DFT results

Within r²SCAN+rVV10, C22H30CoN12O8 in No. 2 is found to have a conventional cell volume of 647.5 Å³ and a number of formula units Z of 1.